Calculated properties

YNi₄ZnSn₂ [R3̄m] was studied in DFT (r2SCAN), where its σ_abs/V for a small spherical nanoparticle in water at λ = 400–700 nm equals 26 μm²/μm³ and its σ_abs/V for a small spherical nanoparticle in water at λ = 700–1350 nm equals 6.0 μm²/μm³. Within DFT (r2SCAN), Hf₂TaFe [P4/mmm] is found to have a σ_abs/V for a small spherical nanoparticle in water at λ = 400–700 nm of 15 μm²/μm³ and a σ_abs/V for a small spherical nanoparticle in water at λ = 700–1350 nm of 4.7 μm²/μm³.